Computed values

| Crystal | Symmetry | Functional | Result |
|---|---|---|---|
| PtNiGe2 | Pmc21 | PET-OMat-S (machine-learned potential) | cell volume V 121.9 Å³; number of formula units Z 2 |
| LaLi₂NdO₄ | I-4m2 | DFT-PBEsol | unit cell volume (16 atoms) 236.3 Å³; volume per atom 14.77 Å³ |
| NiPtV | Imm2 | DFT-PBEsol | cell volume (6 atoms) 75.90 Å³; volume per atom 12.65 Å³ |
| S₂Se₂VW | P-6m2 | PBE+D3(BJ) | cell volume V (Z = 1) 109.6 Å³ |
| AsNiZn | F-43m | MACE-MPA-0 (machine-learned potential) | volume of the conventional unit cell 186.2 Å³; number of atoms in the cell 12 |
| Cu₂HgS₂SnTe₂ | Fmm2 | PET-MAD-S 1.6 (machine-learned potential) | unit-cell volume 819.9 Å³; number of atoms in the cell 32 |
| NbPt₂Se₆ | P-3m1 | rev-vdW-DF2 | cell volume V 194.6 Å³; number of formula units Z 1 |
| GeNaP | R3m | DFT-r2SCAN | unit-cell volume (hexagonal axes, Z = 3) 193.8 Å³; volume per atom 21.53 Å³ |
| AgCuSiTe₄Zn | I-4 | r²SCAN+rVV10 | cell volume 443.8 Å³; number of atoms in the cell 16; volume per atom 27.74 Å³ |
| Ag₃S₄V | Pmn2₁ | DFT-r2SCAN | conventional cell volume (Z = 2) 353.3 Å³ |
| ordered Hf₁.₅Zr₁.₅In₄ | Amm2 | PET-MAD-S 1.6 (machine-learned potential) | conventional cell volume 655.7 Å³; number of atoms in the cell 28; volume per atom 23.42 Å³ |
| ordered Cd₀.₇₅Zn₀.₂₅Se | Pm | DFT (LDA) | unit cell volume 208.0 Å³; number of atoms in the cell 8 |
| PbAl2Te4 | I-4 | r²SCAN+rVV10 | volume of the conventional unit cell 469.3 Å³; number of formula units Z 2 |
| Al₆Cu | R-3 | WC | unit-cell volume (hexagonal axes, Z = 3) 324.6 Å³ |
| Rb2PdNiH6 | P-3m1 | DFT-PBEsol | unit cell volume (10 atoms) 147.6 Å³ |
| Nb2Sn5 | P-1 | DFT-r2SCAN | conventional cell volume 485.5 Å³; number of atoms in the cell 21 |